Simulation summary

| formula | symmetry | functional | result |
|---|---|---|---|
| Rh9CrV2 | P4/mmm | r2SCAN meta-GGA | unit cell volume 161.7 Å³; number of atoms in the cell 12 |
| MoVSnSe6 | P3m1 | rev-vdW-DF2 | unit cell volume 199.2 Å³; number of formula units Z 1 |
| Sn2PbSrO6 | R3 | SevenNet-0 (machine-learned potential) | unit cell volume (hexagonal axes) 468.5 Å³; number of atoms in the cell 30 |
| BiAgLaSb | P4/nmm | r2SCAN+SOC | unit cell volume (Z = 2) 222.2 Å³; volume per atom 27.77 Å³ |
| Hf2GeN4 | Pmma | r2SCAN meta-GGA | unit cell volume (Z = 2) 170.2 Å³; volume per atom 12.16 Å³ |
| RuPt | Pm-3m | rSCAN | unit cell volume (2 atoms) 29.52 Å³ |
| K2N2Cl | C2/m | PET-MAD-S 1.6 (machine-learned potential) | unit cell volume 236.8 Å³; number of atoms in the cell 10 |
| SnPb6S3Se4 | Cm | GGA-PBEsol | unit cell volume 753.7 Å³; number of formula units Z 2; volume per atom 26.92 Å³ |
| PbBi2SrO6 | R3 | LDA+U | unit cell volume (hexagonal axes, 30 atoms) 477.6 Å³ |
| orthorhombic PbCsBr3 | - | DFT-LDA | unit cell volume (20 atoms) 684.1 Å³; volume per atom 34.21 Å³ |
| NpSr2CsO6 | R3m | r2SCAN meta-GGA | unit cell volume (hexagonal axes) 533.4 Å³; number of formula units Z 3 |
| InAlYN3 | P3m1 | MACE-MPA-0 (machine-learned potential) | unit cell volume (6 atoms) 72.55 Å³ |